Calculated properties

Crystal, Space group, Method, Result
trigonal Bi2 Li2 Na1 Y1, P-3m1, r²SCAN, in-plane electron effective mass m*_ab 0.40 m₀; conduction-band effective mass along c 1.3 m₀
AgHg3Cl8, P-1, r2SCAN+rVV10, effective electron mass at 10° to the [1−10] direction 10 m₀; effective electron mass at 6° to the [110] direction 17 m₀
monoclinic In2 S5 Sn2, C2/m, r2SCAN+rVV10, effective electron mass at 25° to the [10−1] direction 0.24 m₀; m_e*[010] 0.26 m₀; effective electron mass at 24° to the [101] direction 1.1 m₀
FeNbO4, I-4m2, r2SCAN+U, in-plane electron effective mass m*_ab 0.39 m₀
tetragonal Al2 S1 Se2, I41md, r2SCAN+rVV10, in-plane electron effective mass m*_ab 0.37 m₀; conduction-band effective mass along c 0.52 m₀
SnCl4·5H2O, C2/c, r2SCAN+rVV10, effective electron mass at 6° to the [10−1] direction 0.53 m₀; m_e*[010] 1.2 m₀; electron effective mass m_e* at 23° from the (001) normal 1.2 m₀
tetragonal Cd2 Ge1 P4 Si1, I-4, r²SCAN, in-plane electron effective mass m*_ab 0.32 m₀; conduction-band effective mass along c 0.31 m₀
tetragonal Au1 Mn1 O6 Pa1, P42nm, r2SCAN+U, in-plane electron effective mass m*_ab 1.2 m₀; conduction-band effective mass along c 18 m₀